Fr2RbAmCl6 (#225)
functional: r²SCAN+rVV10
magnitude of the Am spin magnetic moment with spin-orbit coupling: 5.52 μB
net spin moment with SOC: 5.83 μB per formula unit